Computed values

With MACE-MPA-0+D3(BJ) (machine-learned potential), we obtain for hafnium titanium oxide (HfTiO4) [P21212] a volume of the conventional unit cell (12 atoms) of 135.6 Å³. With HSE06, we obtain for lithium gallium tin selenide (LiGaSnSe4) [Ama2] a unit-cell volume (Z = 4) of 744.7 Å³. Calculations on the Y-Co-Ga compound YCoGa [C2/m] with r²SCAN yield a cell volume (12 atoms) of 225.4 Å³ and a volume per atom of 18.78 Å³. With r²SCAN+rVV10, we obtain for RbHgI3 [P21/c] a cell volume V of 851.2 Å³ and a number of atoms in the cell of 20. With rVV10, we obtain for β-Ti3Au a cell volume V (Z = 2) of 135.3 Å³ and a volume per atom of 16.91 Å³. With LDA, we obtain for the Sr-La compound Sr3La [Pm-3m] a unit cell volume (Z = 1) of 174.6 Å³. With HSE06, we obtain for cesium copper sulfide (CsCuS) [Cmcm] a cell volume of 416.5 Å³ and a number of atoms in the cell of 12. Calculations on Pt2Rh3O7 [P3] with r²SCAN yield a unit cell volume (Z = 3) of 403.9 Å³.